Simulation summary

Within PBE+rVV10L, YScInN3 (P3m1) is found to have a volume of the unit cell of 77.77 Å³, a number of formula units Z of 1 and a volume per atom of 12.96 Å³.
Within r2SCAN, ScFe4B (P6/mmm) is found to have a unit-cell volume (Z = 2) of 148.2 Å³.
Within optPBE-vdW, Li2NbSbO6 (R-3) is found to have a cell volume (hexagonal axes) of 324.3 Å³ and a number of formula units Z of 3.
Hg3ZnTe4 (I-42m) was studied in PBEsol, where its conventional cell volume (16 atoms) equals 522.9 Å³ and its volume per atom equals 32.68 Å³.
Within SevenNet-0 (machine-learned potential), La3N2S (P-3m1) is found to have a volume of the conventional unit cell (6 atoms) of 125.1 Å³.
Within rVV10, C3H3N3S3 (P-1) is found to have a unit cell volume (48 atoms) of 641.1 Å³ and a volume per atom of 13.36 Å³.
InGaAl4N2P4 (Cm) was studied in PBEsol, where its unit cell volume equals 417.9 Å³ and its number of formula units Z equals 2.
rhombohedral Bi was studied in r²SCANh, where its volume of the unit cell (hexagonal axes) equals 220.1 Å³, its number of atoms in the cell equals 6 and its volume per atom equals 36.69 Å³.
Within PBE0, cubic Gd2O3 is found to have a unit cell volume (80 atoms) of 1261 Å³.
Within vdW-DF2, VNi (Cmmm) is found to have a unit cell volume (Z = 4) of 102.3 Å³.
wurtzite CuCl was studied in PET-OMAD-S+D3(BJ) (machine-learned potential), where its unit-cell volume (4 atoms) equals 71.38 Å³ and its volume per atom equals 17.84 Å³.
Within r²SCAN+rVV10, Na2ZrO3 (C2/m) is found to have a unit cell volume of 294.2 Å³ and a number of formula units Z of 4.
Sn3Se2S4 (P-1) was studied in MACE-MPA-0+D3(BJ) (machine-learned potential), where its volume of the conventional unit cell equals 209.1 Å³, its number of formula units Z equals 1 and its volume per atom equals 23.23 Å³.
zinc-blende BeS (F-43m) was studied in AFQMC, where its conventional cell volume (8 atoms) equals 114.7 Å³.
Within HSE06, HfV3O9 (Cc) is found to have a cell volume V of 886.1 Å³, a number of formula units Z of 4 and a volume per atom of 17.04 Å³.
Within OFR2, TiNi2Sn (Fm-3m) is found to have a unit cell volume (16 atoms) of 221.0 Å³.
Within PBEsol, Mg3Tm (Pm-3m) is found to have a conventional cell volume of 101.8 Å³, a number of atoms in the cell of 4 and a volume per atom of 25.45 Å³.
CoFe3Cu (P2/m) was studied in EAM (force field), where its cell volume equals 116.7 Å³ and its number of formula units Z equals 2.
Within PET-OMat-S (machine-learned potential), Cd2SnGeAs4 (C2) is found to have a conventional cell volume of 447.6 Å³ and a number of atoms in the cell of 16.
ZnPb3S4 (Pm-3m) was studied in r2SCAN, where its conventional cell volume (Z = 1) equals 195.2 Å³.
SC16 GaAs was studied in PET-MAD-S 1.6 (machine-learned potential), where its unit-cell volume (16 atoms) equals 338.1 Å³ and its volume per atom equals 21.13 Å³.
K2TaVO6 (P4/mmm) was studied in PBE, where its cell volume V (10 atoms) equals 122.1 Å³.
Within r2SCAN, BaCuSn2 (Cmcm) is found to have a volume of the unit cell (Z = 4) of 440.8 Å³.
Be5O4F2 (Amm2) was studied in r2SCAN, where its cell volume (Z = 2) equals 172.5 Å³ and its volume per atom equals 7.840 Å³.